Simulation summary

At the PET-MAD-S 1.6 (machine-learned potential) level, LuPb$_{2}$ (space group I4/mmm) (remark: doubtful: it relaxed to a cell whose proportions differ from the given one's by over 8%) shows a volume of the conventional unit cell of 166.8 Å³, a number of atoms in the cell of 6 and a volume per atom of 27.79 Å³.
According to DFT (r2SCAN), BaSr(SO4)2 (space group P-3m1) has a volume of the unit cell of 203.6 Å³, a number of atoms in the cell of 12 and a volume per atom of 16.97 Å³.
At the DFT (r2SCAN) level, Co$_{18}$Ni$_{8}$Sn (space group Im-3m) shows a conventional cell volume of 610.2 Å³ and a number of atoms in the cell of 54.
At the LAK level, PbGe3 (space group P-4m2) shows a cell volume of 116.6 Å³, a number of atoms in the cell of 4 and a volume per atom of 29.16 Å³.
According to DFT (PBEsol), BiSb$_{3}$Se$_{6}$ (space group C2/c) has a cell volume V of 1002 Å³, a number of atoms in the cell of 40 and a volume per atom of 25.06 Å³.
At the MACE-MPA-0 (machine-learned potential) level, Cu$_{5}$Sn (space group R32) shows a unit cell volume (hexagonal axes) of 244.9 Å³ and a number of formula units Z of 3.
At the r2SCAN+rVV10 level, Ba$_{4}$Mn$_{2}$As$_{2}$Te$_{3}$ (space group I4/mmm) shows a volume of the conventional unit cell of 675.8 Å³ and a number of formula units Z of 2.
According to hybrid DFT (HSE06), CaLaNiCu (space group Amm2) has a unit cell volume of 190.4 Å³, a number of atoms in the cell of 8 and a volume per atom of 23.80 Å³.